| compound | symmetry | method | remark | total magnetic moment [μB per formula unit] |
|---|---|---|---|---|
| D023 Pd₃Mn | - | WC | other calculations of this phase find no net moment | 4.65 |
| RuV₂MnO₆ | R3 | HSE | doubtful; another spin order may be lower | 7.0 |
| Hg8Cd7PdO16 | C2/m | HSE | - | 0.00 |
| wurtzite-stannite copper cadmium germanium sulfide | Pmn2₁ | GGA-PBE | - | 0.00 |
| VCrF₆ | R3̄ | r2SCAN+U | - | 5.00 |
| Y₃CaSe₄ | Pm3̄m | r²SCAN | - | 0.00 |
| OsMn | P4/mmm | GGA-PBEsol | - | 0.00 |
| Cd₂SeI₂ | Cmc2₁ | r2SCAN+D4 | - | 0.00 |
| Al₃Ga₄Zn₃Ge₃N₁₃ | P2₁ | r²SCAN | - | 0.00 |
| Ba3Al7Si16 | P-43n | r²SCAN | - | 0.00 |
| CuRuCoTi | F4̄3m | GGA-PBEsol | another spin order may be lower | 1.06 |
| Pd₃Ni₃Sc₂ | Pmmm | r²SCAN | - | 0.97 |
| MnSr₂O₃ | C2/c | PBE+U | - | 0.00 |
| PuCd₃O₆ | R3̄ | r²SCAN | - | 2.0 |
| TaTiPb₂O₆ | P4/mmm | r²SCAN | another spin order may be lower | 0.91 |
| beta-manganous sulfide | F4̄3m | optB88-vdW | in its own antiferromagnetic order | 0.00 |
| O3-potassium chromite | - | r²SCAN | - | 0.00 |
| CuLi₄SeO₆ | C2/m | r²SCAN | - | 0.00 |
| Ni₅Fe₄ | I4/mmm | r2SCAN+rVV10 | - | 15.39 |
| TmRbSe₂ | R3̄m | HSE | another spin order may be lower | 2.00 |
| Nb₇N₈ | Fm3̄m | r²SCAN | - | 0.00 |
| TiZr₇Ni₈ | I4/mmm | r²SCAN | another spin order may be lower | 3.03 |
| antiperovskite AlLu₃C | - | r²SCAN | - | 0.00 |
| BaAg2MnS4 | I222 | MS1 | - | 3.18 |
| CrPbF₆ | R3̄ | LDA+U+SOC | another spin order may be lower | 2.00 |
| VCsSe₂ | C2/c | HSE | - | 2.0 |
| Po₂Te₃ | R3̄m | GGA-PBEsol | - | 0.00 |
| AgCo | P6̄m2 | optB86b-vdW | another spin order may be lower | 1.65 |
| RuAg₂SbO₆ | Pm | r²SCAN | - | 1.5 |
| Zn₂ScGe₃ | I4/mmm | r²SCAN | - | 0.00 |
| Ni₂PbBr₆ | P3̄1m | DD-r2SCANH | another spin order may be lower | 4.00 |
| Li10Fe9O19 | P-1 | r2SCAN+U | - | 4.00 |